Simulation summary

According to r2SCAN+rVV10 with HSE06 band edges, the Cu vacancy in CuGa₂AsTe₂ [I-4m2] (at the allowed chemical potentials that minimize its formation energy) has a formation energy (charge 0, Fermi level at VBM) of 0.25 eV and a formation energy (charge -1, Fermi level at VBM) of 0.28 eV.
According to r2SCAN with HSE06 band edges, a Mg-on-Ba antisite defect in 1:2 ordered perovskite barium magnesium tantalate (1a site (0, 0, 0), most favorable growth conditions for the defect) has a formation energy (charge +2, Fermi level at VBM) of 1.43 eV and a formation energy (charge 0, Fermi level at VBM) of 1.74 eV.
According to r2SCAN+rVV10 with HSE06 band edges, N on O's site in C7H7LiO4 [P21/c] (site 4e at 0.24 0.05 0.25, in equilibrium with the phases into which the crystal would decompose) has a formation energy (charge +1, Fermi level at VBM) of 1.47 eV, a formation energy (charge 0, Fermi level at VBM) of 1.79 eV and a formation energy (charge -1, Fermi level at VBM) of 3.93 eV.
At the r2SCAN with HSE06 band edges level, N on O's site in NaErO2 [C2/c] (site 8f at 0.23 0.31 0.71, in the growth that favours it most) shows a formation energy (charge +2, Fermi level at VBM) of 0.02 eV, a formation energy (charge +1, Fermi level at VBM) of 0.61 eV, a formation energy (charge 0, Fermi level at VBM) of 1.91 eV and a formation energy (charge -1, Fermi level at VBM) of 4.41 eV.
At the r2SCAN with HSE06 band edges level, Mg on Na's site in Na2PdO2 [Immm] (in the growth that favours it most) (remark: further charges may be stable) shows a formation energy (charge +1, Fermi level at VBM) of 0.24 eV and a formation energy (charge 0, Fermi level at VBM) of 2.24 eV.
According to r2SCAN with HSE06 band edges, Mn substituting for Y in Sr₆Y₂Al₄O₁₅ [C2] (at the allowed chemical potentials that minimize its formation energy) has a formation energy (charge +4, Fermi level at VBM) of 0.10 eV and a formation energy (charge -1, Fermi level at VBM) of 3.89 eV.
At the r2SCAN+rVV10 with HSE06 band edges level, Zn on Mg's site in MgZnTe2 [P-4m2] (in the growth that favours it most) shows a formation energy (charge +2, Fermi level at VBM) of 0.97 eV, a formation energy (charge +1, Fermi level at VBM) of 0.34 eV and a formation energy (charge 0, Fermi level at VBM) of -0.01 eV.
According to r2SCAN with HSE06 band edges, the Sc vacancy in Ni₂Sc₂O₇ [Fd-3m] (equilibrated with the crystal's decomposition phases) has a formation energy (charge -3, Fermi level at VBM) of 8.47 eV.
At the r2SCAN+rVV10 with HSE06 band edges level, Li substituting for Hg in MgHgZn₂Se₄ [I-42m] (at the allowed chemical potentials that minimize its formation energy) (remark: further charges may be stable) shows a formation energy (charge +1, Fermi level at VBM) of 1.54 eV, a formation energy (charge 0, Fermi level at VBM) of 0.92 eV and a formation energy (charge -1, Fermi level at VBM) of 1.14 eV.
At the r2SCAN with HSE06 band edges level, Cl substituting for O in scheelite-type lutetium orthovanadate [I4₁/a] (at the allowed chemical potentials that minimize its formation energy) (remark: further charges may be stable) shows a formation energy (charge 0, Fermi level at VBM) of 1.89 eV.
At the r2SCAN with HSE06 band edges level, a H interstitial defect in perovskite cesium calcium fluoride (at the allowed chemical potentials that minimize its formation energy) shows a formation energy (charge +1, Fermi level at VBM) of -3.03 eV, a formation energy (charge 0, Fermi level at VBM) of 3.52 eV and a formation energy (charge -1, Fermi level at VBM) of 9.19 eV.
According to r2SCAN with HSE06 band edges, the Cd vacancy in MgCd₃O₄ [Pmmm] (1c position, (x, y, z) = (0, 0, 0.5), growth chemical potentials minimizing the defect's E_form) (remark: further charges may be stable) has a formation energy (charge +2, Fermi level at VBM) of 3.22 eV, a formation energy (charge +1, Fermi level at VBM) of 3.76 eV, a formation energy (charge -1, Fermi level at VBM) of 3.33 eV and a formation energy (charge -2, Fermi level at VBM) of 3.38 eV.